Simulation summary

crystal  space group  system  method  remark  result
rhombohedral AgSbTe2  -  -  HSE06 + SOC  -  S_a (undoped, 300 K) 31 μV K⁻¹; S_a (undoped, 600 K) 37 μV K⁻¹; S_a (undoped, 900 K) 29 μV K⁻¹; Seebeck coefficient S_c of the undoped material at room temperature 13 μV K⁻¹; Seebeck coefficient S_c of the undoped material at 600 K 9 μV K⁻¹; Seebeck coefficient S_c of the undoped material at 900 K -2 μV K⁻¹
AlMn4W  F-43m  -  r2SCAN  -  modulus of the Mn atomic spin moment with SO coupling 2.01 μ_B
NiSr2TeO6  I4/m  -  r²SCAN+U  -  vibrational Helmholtz energy A_vib at 50 K 60 meV per atom; vibrational Helmholtz energy A_vib at 100 K 58 meV per atom; vibrational Helmholtz energy A_vib at 200 K 47 meV per atom; vibrational Helmholtz energy A_vib at 298 K 28 meV per atom; vibrational Helmholtz energy A_vib at 600 K -68 meV per atom; vibrational Helmholtz energy A_vib at 1000 K -252 meV per atom
Y4SiN3  P63/mmc  -  r2SCAN  -  bulk elastic modulus 135 GPa
Sr2RhAu  Amm2  -  r2SCAN  -  Drude plasma frequency 1.57 eV; √⟨v_F²⟩ 3.24 ×10⁵ m/s; ρ·λ 72.8 ×10⁻¹⁶ Ω m²; minimum unscreened plasma frequency 1.31 eV; largest intraband plasma frequency 1.84 eV; ρλ product along the best axis 49.5 ×10⁻¹⁶ Ω m²
Zn4Au2Cu  R-3m  -  r2SCAN  -  Drude plasma frequency 7.41 eV; √⟨v_F²⟩ 11.1 ×10⁵ m/s; ρ·λ 10.6 ×10⁻¹⁶ Ω m²; minimum unscreened plasma frequency 6.11 eV; largest intraband plasma frequency 7.98 eV; ρλ product along the best axis 9.44 ×10⁻¹⁶ Ω m²
Sr3TeS2  Immm  Sr self-interstitial (Sr_i)  HSE06  further charges may be stable  (+/2+) thermodynamic transition level above the valence band edge 2.48 eV; (+/2+) thermodynamic transition level below the conduction band edge 0.16 eV; (0/+) thermodynamic transition level above the valence band edge 2.61 eV; donor ionization energy (0/+) 0.04 eV
Ag5Pd6Nb  Cmmm  -  r2SCAN  -  R(450 nm) 63 %; R(550 nm) 67 %; R(633 nm) 65 %; R(650 nm) 64 %